DFT results

At the r²SCAN+rVV10 level, Sr2CaLaSe4 (space group P2/m, No. 10) shows an ε_2 at 0.5 eV excluding the intraband (Drude) term of 0.10, an ε_2 at 0.75 eV excluding the intraband (Drude) term of 0.54, an ε_2 at 1 eV excluding the intraband (Drude) term of 1.1, an ε_2 at 1.25 eV excluding the intraband (Drude) term of 0.53, an ε_2 at 1.5 eV excluding the intraband (Drude) term of 0.92 and an ε_2 at 2 eV excluding the intraband (Drude) term of 0.48.